Q: What does r²SCAN+rVV10 give for amorphous Hf76Ti13La11 oxide (remark: a learned potential made the glass)?
A: The specific heat capacity in the harmonic approximation at 100 K is 0.126 J g⁻¹ K⁻¹, the specific heat capacity in the harmonic approximation at 150 K is 0.187 J g⁻¹ K⁻¹, the specific heat capacity in the harmonic approximation at 200 K is 0.235 J g⁻¹ K⁻¹, the specific heat capacity in the harmonic approximation at 250 K is 0.271 J g⁻¹ K⁻¹, the specific heat capacity in the harmonic approximation at room temperature is 0.297 J g⁻¹ K⁻¹ and the specific heat capacity in the harmonic approximation at 400 K is 0.331 J g⁻¹ K⁻¹.

Q: What does r2SCAN give for Au₁₄InGe (Amm2)?
A: The plasma energy ħω_p is 5.56 eV, the root-mean-square Fermi velocity is 8.96 ×10⁵ m/s, the ρ·λ is 15.1 ×10⁻¹⁶ Ω m², the ħω_p,min is 5.44 eV, the plasma frequency along the direction where it is highest is 5.63 eV and the electrical resistivity times electron mean free path (ρ·λ) for transport along the best axis is 14.4 ×10⁻¹⁶ Ω m².

Task: estimate the r2SCAN result for SrMnN₂ (Cmce).
Answer: Θ_CW -120 K

Task: estimate the r2SCAN result for Ga₅P₃Se₂S (Pmm2).
Answer: maximum polar-mode LO frequency ω_LO 420 1/cm

Task: estimate the r2SCAN result for a (110)-oriented surface of ScPdAuGa (F-43m).
Answer: surface formation energy 1.14 J/m^2

Task: estimate the r²SCAN+rVV10 result for the Na₂S₅(011)/YAlO₃(100) interface.
Answer: work of separation (WoS) 0.41 J/m^2, shortest film–substrate distance 2.30 Å and interfacial dipole shift -0.95 eV

Q: What does r2SCAN give for LaPd₂Ga (R-3m)?
A: The lowest optical phonon frequency at Γ (imaginary shown as negative) is 83.88 1/cm.

Task: estimate the LDA result for Pt₈NiAu (P4/m) (remark: doubtful: it includes the strain energy of another functional's geometry).
Answer: ΔH_f 0.05 eV atom⁻¹

Q: What does r2SCAN give for CsNa3Li12Ge4O16 (I4/m)?
A: The frequency ω of the strongest infrared-active mode is 732 1/cm, the integrated molar absorption coefficient of the strongest IR band is 1829 km/mol, the sum of IR intensities is 16263 km/mol and the maximum polar-mode LO frequency ω_LO is 831 1/cm.

Q: What does r2SCAN give for AgIn (Pmmn)?
A: The width of the photon-energy range with hyperbolic dispersion is 0.00 eV and the mean interband ε″ (800–2500 nm) is 66.

Q: What does r²SCAN+rVV10 give for AgAuGa₂Te₄ (I-4) (for T = 300 K)?
A: The lattice thermal conductivity along the a axis is 0.60 W m⁻¹ K⁻¹, the κ_L,b is 0.60 W m⁻¹ K⁻¹ and the lattice thermal conductivity along the c axis is 0.46 W m⁻¹ K⁻¹.

Task: estimate the r2SCAN result for Ni₂ZrIn (Pmma).
Answer: width of the photon-energy range with hyperbolic dispersion 0.00 eV and mean interband ε″ (800–2500 nm) 43

Q: What does r²SCAN+rVV10 give for KYCdBr6 (P-31c)?
A: The electron effective mass is 1.00 m0.

Q: What does r2SCAN give for Cr3SnS8 (R-3m)?
A: The fractional change in magnetic moment per fractional change in volume is 0.68 and the bulk modulus B is 43.7 GPa.

Q: What does r2SCAN give for a (110)-oriented surface of BaAl₄S₇ (Pmn2₁) (Al termination above S, from the bulk band edges)?
A: The surface electron affinity (EA) is 3.30 eV.

Task: estimate the r2SCAN result for Ti₈CO₃ (C2/m).
Answer: reflectivity for light of wavelength 450 nm 45 %, reflectivity for light of wavelength 550 nm 49 %, reflectivity for light of wavelength 633 nm 51 % and reflectivity for light of wavelength 650 nm 52 %

Q: What does r²SCAN+rVV10 give for vanadium ditelluride (VTe₂) (R-3m)?
A: The magnetic moment is 0.00 μB/atom.

Q: What does HSE06+BSE give for a slab cut parallel to the (010) plane of thallous fluoride (TlF) (thickness of about 9 Å, with substitution of the outermost Tl by In)?
A: The E_b (lowest direct exciton) is 0.928 eV and the optical gap (lowest bright exciton) is 2.114 eV.

Q: What does isotropic Eliashberg theory in r²SCAN give for Sc₅ZrN₄ (C2/m)?
A: The r2SCAN superconducting transition temperature from isotropic Eliashberg theory including any spin-orbit correction is 0.0 K.

Task: estimate the r²SCAN+U result for Zn2FeTaO6 (P21/m).
Answer: magnitude of the Fe spin magnetic moment with spin-orbit coupling 4.02 μ_B

Task: estimate the r2SCAN result for Sr₃BiAlO₆ (P2₁/c).
Answer: effective hole mass along a direction 7° from the a axis 0.83 m0 and effective hole mass along a direction tilted 7° from the normal to the a–b plane 0.89 m0

Q: What does r²SCAN+rVV10 give for orthorhombic black phosphorus (for T = 600 K)?
A: The upper cut-off frequency enclosing 50% of the integrated spectral thermal conductivity κ(ω) is 97 1/cm and the upper cut-off frequency enclosing 90% of the integrated spectral thermal conductivity κ(ω) is 215 1/cm.

Task: estimate the r²SCAN+rVV10 with HSE06 band edges result for a Mg(10-11) contact on CdCN₂(01-12) (remark: this method failed a lab check: a barrier's change between two metals on one substrate).
Answer: φ_Bn 1.61 eV and φ_Bp 1.99 eV

Task: estimate the r²SCAN+rVV10 result for Au(001) on top of TaN-terminated Ta₂N(11−21).
Answer: interfacial cleavage energy 3.52 J/m^2, work of adhesion W_ad (at most 2γ_metal) 2.79 J/m^2, Young contact angle θ_Y 0 ° and interfacial separation 2.06 Å

Task: estimate the HISS result for a (11-20)-oriented surface of ZnReF₆ (R-3) (thickness t = 12.9 Å).
Answer: theoretical band gap E_g 4.06 eV

Q: What does r2SCAN give for TiTaRh (Cmcm)?
A: The ΔH_f is -0.51 eV atom⁻¹.

Q: What does HSE06 give for F substituting for C neighboring vanadium substituting for Si in 4H-silicon carbide (remark: F_C–V_Si(+4) may not be converged)?
A: The binding energy E_b (positive if bound) for (F_C-V_Si)[4+] formed from F_C[3+] + V_Si[+] is -0.20 eV.

Q: What does r²SCAN+rVV10 give for strontium tetrachloroaluminate (SrAl₂Cl₈) (P2/c)?
A: The hole mass along the b-axis is 2.0 m0, the effective mass of holes in the a direction is 7.7 m0 and the out-of-plane hole effective mass (⊥ ab) is 15 m0.

Q: What does r2SCAN give for RbDy₂CuSe₄ (Cmcm)?
A: The mass per unit volume is 6.25 g/cc and the signed distance to the hull of all other phases (positive above) is -21 meV atom⁻¹.

Task: estimate the r2SCAN result for IrSbSe (Pca21).
Answer: energy above the convex hull 0.0 meV atom⁻¹, cohesive energy per atom 4.61 eV atom⁻¹, mass per unit volume 10.8 g/cc and E_form (SOC) -0.533 eV atom⁻¹
As measured, IrSbSe (pyrite type, P213) has a density of 11.04 g/cm³ (298 K, ordered, X-ray density).

Q: What does r²SCAN+rVV10 with HSE06 band edges give for antisite Al on the Se sublattice (Al_Se) in aluminium selenide (Al₂Se₃) (Cc) (site 4a: 0.15 0.25 0.89) (remark: further charges may be stable)?
A: The (3+/2+) triple donor level above the valence band is 0.44 eV, the (3+/2+) triple donor level below the conduction band is 2.53 eV, the (2+/+) double donor level above the valence band is 0.72 eV, the (2+/+) double donor level below the conduction band is 2.25 eV, the (+/0) donor level above the valence band is 1.33 eV and the (+/0) donor level below the conduction band is 1.64 eV.

Task: estimate the r2SCAN result for MgRh2SnO6 (R3) (at 300 K).
Answer: frequency ω at which the normalized cumulative κ_L of 100 nm grains reaches 50% 99 1/cm and frequency ω at which the normalized cumulative κ_L of 100 nm grains reaches 90% 214 1/cm